Simulation summary

C<sub>6</sub>H<sub>13</sub>Cl<sub>2</sub>Fe<sub>2</sub>NO<sub>11</sub> (Cc, monoclinic)
functional: r²SCAN+U+rVV10
Curie temperature T<sub>C</sub>: 89 K
magnetic ordering temperature in the mean-field approximation: 247 K
Curie–Weiss temperature: -252 K
total magnon bandwidth W<sub>mag</sub>: 24 meV

ZrTiFe2 (P4/mmm)
functional: r2SCAN
Curie temperature T<sub>C</sub>: 1010 K
magnetic ordering temperature in the mean-field approximation: 1280 K
Curie–Weiss temperature: 1280 K

TiVO<sub>4</sub> (P2/c, monoclinic)
functional: r²SCAN+U
Curie temperature T<sub>C</sub>: 32 K
magnetic ordering temperature in the mean-field approximation: 41 K
Curie–Weiss temperature: 41 K
total magnon bandwidth W<sub>mag</sub>: 37 meV
spin wave stiffness D: 70 meV Å²
micromagnetic exchange constant: 0.46 pJ/m